Within r²SCAN, Ti3TaIr12 (P4/mmm) is found to have an E$_{form}$ of -0.8 eV/atom.

Y$_3$Mg$_2$RhIr$_2$In (Amm2) was studied in r²SCAN, where its V$_{zz}$(In) equals -4.47 ×10²¹ V/m², its asymmetry parameter η of the In EFG tensor equals 0.59, its In quadrupolar coupling constant C$_Q$ (absolute value) equals 83.5 MHz and its highest ν$_{NQR}$(In) equals 13.5 MHz.

Within PBE0, the ($\mathrm{La_{Hf}}$–$\mathrm{Si_{Hf}}$) defect complex in zircon-type hafnium silicate is found to have a (−/0) acceptor level above the valence band of 1.46 eV, a (2−/−) double acceptor level above the valence band of 5.82 eV and a (3−/2−) triple acceptor level above the valence band of 6.23 eV.

Within r²SCAN, a (11-1)-oriented surface of iron(III) tantalate (P2/c) is found to have a surface energy of 1.0 J m-2.

Within r²SCAN + spin-orbit coupling, C$_{11}$H$_{15}$BO$_3$ (P-1) is found to have a valence-band spin splitting of 0.00 meV, a VB spin-splitting coefficient α of 0.00 eV Å, an energy separation of the spin-split conduction bands of 0.00 meV and a conduction band spin splitting parameter α$_c$ of 0.00 eV Å.

a Fm-3m KI (100)/Pm-3m SrTiO$_3$ (100) heterostructure was studied in r²SCAN+rVV10 with HSE06 band edges, where its ΔE$_v$ (film relative to the substrate) equals 1.20 eV and its ΔE$_c$ (film relative to the substrate) equals 2.57 eV.

Within r²SCAN+D3(BJ)-ATM, a $\mathrm{V_{I}}^{×}$ center (site 1 of 3) in scandium iodide Sc$_2$I$_3$ (C2/m) (30-atom supercell) is found to have a total spin moment m$_s$ of the cell of 1 μ_B and a maximum site-projected spin moment of 0.257 μ_B.

Within r²SCAN, intermetallic YNi$_5$Al$_7$ (Imm2) is found to have a second-order elastic constant C$_{44}$ of 81.2 GPa, a second-order elastic constant C$_{55}$ of 75.3 GPa and a second-order elastic constant C$_{66}$ of 82.8 GPa.

Within DD-RSH-CAM, a $\mathrm{Cu_{Zn}}$ center in wurtzite-stannite copper zinc germanium sulfide (Pmn2$_1$) is found to have a (−/0) acceptor level above the valence band of 0.81 eV and a (−/0) acceptor level below the conduction band of 1.51 eV.

intermetallic Y$_2$ZrAg (P4/mmm) was studied in r²SCAN, where its unscreened Drude plasma frequency ħω_p equals 3.38 eV, its minimum unscreened plasma energy over polarizations equals 3.27 eV, its lowest plasmon energy equals 12.42 eV, its −ε$_1$/ε$_2$ at 633 nm equals 0.34, its absorptance averaged over the solar spectrum in the opaque limit equals 39 % and its light transmittance τ$_v$ of a 10 nm layer equals 28 %.

Within HSE06, YScTe$_2$SeS (P1) is found to have a theoretical minimum direct band gap of 0.64 eV.

beta-germanium nitride (P6$_3$/m) ((10-10) plane strained biaxially by -1%) was studied in M05-2X, where its theoretical electronic band gap equals 7.2 eV.

Within r²SCAN, intermetallic FePd$_2$Pt (P2$_1$/m) is found to have an E$_{form}$ of -0.2 eV/atom.

Within r²SCAN, the yttrium americium oxide YAm$_2$O$_6$ (Immm) is found to have a CIELAB lightness L* of 41, a redness (a*) of 10, a b* (CIELAB color) of -7 and a chroma (C*$_{ab}$) of 12.

Within r²SCAN, Mg$_2$GaPN$_4$ (Pmn2$_1$) is found to have a conduction-band Fröhlich electron–phonon coupling constant of 0.801, a polaron binding energy for electrons of 76 meV, an electron effective mass including polaronic renormalisation of 0.38 m_0 and a mean LO phonon frequency ω$_{LO}$ of 94 meV.

Within r²SCAN+rVV10, ordered MgTe$_{0.8}$Se$_{0.2}$ (P3m1) is found to have an electron band mass of 0.38 m_0.

Within r²SCAN+U and HSE06, YBi2NiO6 (R3) is found to have an electronic dielectric constant of 6.46, an ionic dielectric constant of 31.0, a refractive index (RI) of 2.54, a Δn of 0.101, an electronic zero-frequency reflectivity R(0) of 0.189 and an α$_e$ of 21.5 Å³ per formula unit.

CuIn$_3$P$_2$Te$_2$ (P-4m2) was studied in r²SCAN+rVV10, where its maximum directional lattice thermal conductivity at 300 K from the Boltzmann transport equation with r2SCAN equals 12.46 W/(m·K).

Within r²SCAN+rVV10, a (112)-oriented surface of SrPb$_3$OSe$_3$ (P4/mmm) (remark: perhaps lowered by a distortion) is found to have a surface energy of 0.2 J m-2.

intermetallic SrPdGaAl (R3m) was studied in r²SCAN, where its first-neighbor distance r(Pd–Al) equals 2.54 angstrom, its first-neighbor distance r(Pd–Ga) equals 2.58 angstrom and its first-neighbor distance r(Sr–Ga) equals 3.36 angstrom.

Within r²SCAN, Sr4InP (P4/mmm) is found to have an E$_{form}$ of -0.7 eV/atom.

Within r²SCAN + spin-orbit coupling, the indium selenide InSe$_2$ (C2/m) (remark: The undoped crystal's own electrons and holes change the coefficient by 10 μV/K or more up to 10¹⁸ per cm³ at 600 K and up to 10¹⁹ at 900 K, and the second set's often at heavier doping and lower temperature too. Those values, of which some even have their sign reversed, hang on the gap, and on giving electrons and holes the same relaxation time. r2SCAN usually makes a gap too narrow. HSE06 gives these bands a gap of 0.87 eV) is found to have a relaxation-time-normalized electrical conductivity of the undoped crystal along its most conductive axis at 300 K of 0.00014 ×10¹⁸ per Ω m s, a relaxation-time-normalized electrical conductivity of the undoped crystal along its most conductive axis at 600 K of 0.058 ×10¹⁸ per Ω m s, a relaxation-time-normalized electrical conductivity of the undoped crystal along its most conductive axis at 900 K of 0.57 ×10¹⁸ per Ω m s, an undoped conductivity-to-relaxation-time ratio in the second most conductive principal direction at 300 K of 9.3e-05 ×10¹⁸ per Ω m s, an undoped conductivity-to-relaxation-time ratio in the second most conductive principal direction at 600 K of 0.037 ×10¹⁸ per Ω m s and an undoped conductivity-to-relaxation-time ratio in the second most conductive principal direction at 900 K of 0.32 ×10¹⁸ per Ω m s.

Within r²SCAN, intermetallic Y$_2$IrGa (P2$_1$/m) is found to have an interband part of Im ε(ω) at a photon energy of 3 eV of 10 and an interband part of Im ε(ω) at a photon energy of 5 eV of 6.5.

intermetallic FeCo$_2$Ga (P4/mmm) was studied in LDA (remark: without LO-TO splitting), where its maximum zone-center phonon frequency (no LO-TO splitting) equals 307 cm-1.